DFT results

1. hexagonal LiVW3S8 in P6_3/mmc: DFT-r2SCAN conventional cell volume 470.6 Å³, number of atoms in the cell 26